Simulation summary

AgZnPS2O2 in C2 was studied in LAK, where its electron band mass equals 0.34 m₀. Within optPBE-vdW, ScZnNiIn in No. 216 (remark: without LO-TO splitting) is found to have a highest optical phonon frequency at Γ of 220 cm-1. Within r²SCAN+SOC, CB electrons in LaSb$_5$O$_{12}$ in No. 166 is found to have a thermoelectric power at 300 K and a carrier density of 1e+18 cm⁻³ of -670 uV/K, a thermoelectric power at 300 K and a carrier density of 1e+19 cm⁻³ of -472 uV/K, a thermoelectric power at 300 K and a carrier density of 1e+20 cm⁻³ of -277 uV/K and a thermoelectric power at 300 K and a carrier density of 1e+21 cm⁻³ of -98 uV/K. Within r²SCAN+SOC, CsKHfO$_3$ in No. 63 is found to have a magnitude of the valence-band spin splitting of 0.00 meV, a valence-band spin-splitting constant of 0.00 eV Å, a magnitude of the conduction-band spin splitting of 0.00 meV and a spin-splitting coefficient α$_{CB}$ of 0.00 eV Å. Within DFT (r2SCAN), Li$_2$Cd$_3$O$_4$ in No. 166 is found to have a magnetic moment of 0.00 μB per atom. A missing S atom in Ag$_2$CdZn$_3$Ga$_2$S$_8$ in No. 1 (1a site at x = 0.39, y = 0.01, z = 0.01, growth conditions giving the lowest defect formation energy) was studied in r²SCAN with HSE06 band edges (remark: further charges may be stable), where its defect formation enthalpy with the Fermi energy at midgap equals 2.20 eV. Within DFT (r2SCAN), Ni$_{14}$PtSn in No. 38 is found to have a Ni 3d orbital occupancy per atom of 8.8, an occupied Ni 3d band center relative to the Fermi level of -2.20 eV, a Pt 5d orbital occupancy per atom of 9.0, an occupied Pt 5d band center relative to the Fermi level of -4.30 eV, a Sn 5s orbital occupancy per atom of 1.4 and an occupied Sn 5s band center relative to the Fermi level of -9.20 eV. MoPd$_4$ in No. 166 ((0001) biaxial strain, ε$_∥$ = +1.5%, ε$_⊥$ = 0) was studied in hybrid DFT (HSE06), where its calculated electronic band gap equals 0.00 eV.